{"compound": "Ca4PtBiO", "space_group": "I4mm", "method": "r2SCAN+rVV10", "calcium 3d density of states at the Fermi energy per eV per calcium atom": 0.32, "platinum 5d density of states at the Fermi energy per eV per platinum atom": 0.075, "bismuth 6s density of states at the Fermi energy per eV per bismuth atom": 0.022, "bismuth 6p density of states at the Fermi energy per eV per bismuth atom": 0.14, "oxygen 2p density of states at the Fermi energy per eV per oxygen atom": 0.038}
{"compound": "CaPtZn", "space_group": "Pnma", "method": "r²SCAN", "calcium 3d density of states at the Fermi energy per eV per calcium atom": 0.26, "platinum 5d density of states at the Fermi energy per eV per platinum atom": 0.14, "zinc 3d density of states at the Fermi energy per eV per zinc atom": 0.006}
{"compound": "MoPd3", "space_group": "Pmmn", "method": "r²SCAN", "molybdenum 4d density of states at the Fermi energy per eV per molybdenum atom": 1.38, "palladium 4d density of states at the Fermi energy per eV per palladium atom": 0.33}
{"compound": "Zr3IrPd2", "space_group": "Cmmm", "method": "r²SCAN", "zirconium 4d density of states at the Fermi energy per eV per zirconium atom": 1.21, "iridium 5d density of states at the Fermi energy per eV per iridium atom": 0.39, "palladium 4d density of states at the Fermi energy per eV per palladium atom": 0.31}
{"compound": "Sr2CuAuSb2", "space_group": "P-6m2", "method": "r2SCAN+rVV10", "strontium 4d density of states at the Fermi energy per eV per strontium atom": 0.037, "copper 3d density of states at the Fermi energy per eV per copper atom": 0.003, "gold 5d density of states at the Fermi energy per eV per gold atom": 0.004, "antimony 5s density of states at the Fermi energy per eV per antimony atom": 0.001, "antimony 5p density of states at the Fermi energy per eV per antimony atom": 0.013}
{"compound": "Cu3Si", "space_group": "Pmmm", "method": "r²SCAN", "copper 3d density of states at the Fermi energy per eV per copper atom": 0.10, "silicon 3p density of states at the Fermi energy per eV per silicon atom": 0.35}
{"compound": "NbS2", "space_group": "P1", "method": "r2SCAN+rVV10", "niobium 4d density of states at the Fermi energy per eV per niobium atom": 1.05, "sulfur 3p density of states at the Fermi energy per eV per sulfur atom": 0.18}
{"compound": "Y2CoB10", "space_group": "Pbam", "method": "r²SCAN", "yttrium 4d density of states at the Fermi energy per eV per yttrium atom": 0.36, "cobalt 3d density of states at the Fermi energy per eV per cobalt atom": 0.64, "boron 2p density of states at the Fermi energy per eV per boron atom": 0.092}